Simulation summary

According to GGA-PBEsol, ordered Si₀.₅Ge₀.₅O₂ (P2₁/c, no. 14) (in the unit cell of TiGeO₄) has a hole mass (harmonic mean over directions) of 1.415 m_e. At the LDA level, Cu2HgTiS4 (I-42m) (+2.25% uniaxial strain along [100]) (remark: doubtful: the gap is so narrow that the bands may be inverted) shows a hole mass (harmonic mean over directions) of 0.726 m_e. At the GGA-PBEsol level, Al₃In₂Sc₂N₇ (Cm, no. 8) (-2.4% axial strain in the [010] direction) shows a hole mass (harmonic mean over directions) of 1.111 m_e, an energy relative to the unstrained cell of 5.177 meV/atom and a uniaxial stress, positive in tension of -6.683 GPa. At the r2SCAN+D3(BJ)-ATM level, MgHfF6 (C2/m) (remark: doubtful) shows a hole mass (harmonic mean over directions) of 3.730 m_e. At the TM level, C13H6Se12 (P-1) shows a hole mass (harmonic mean over directions) of 0.910 m_e. At the MGGAC level, scandium phosphate (P2₁/c, no. 14) shows a hole mass (harmonic mean over directions) of 1.209 m_e. At the r²SCAN level, lithium uranate (I4/mmm, no. 139) shows a hole mass (harmonic mean over directions) of 3.326 m_e. At the HISS level, CdHgZn4Se2Te4 (C222) (1 + 1 superlattice) shows a hole mass (harmonic mean over directions) of 0.334 m_e. At the GLLB-SC level, 6H-silicon carbide ([11-20], [1-100] shear strain component = +5.4%) shows a hole mass (harmonic mean over directions) of 0.678 m_e. Experiment gives unstrained SiC (6H, P63mc) a hole mass of 1 m_e. According to r2SCAN-L, RhRbSe₂ (R-3m, no. 166) has a hole mass (harmonic mean over directions) of 1.197 m_e. According to GGA-PBEsol, BiK₂OF₅ (I4mm, no. 107) (remark: doubtful: two programs disagree under PBEsol) has a hole mass (harmonic mean over directions) of 5.635 m_e. At the SCAN+rVV10 level, NaBaTiBiO6 (F-43m) (remark: doubtful) shows a hole mass (harmonic mean over directions) of 1.320 m_e.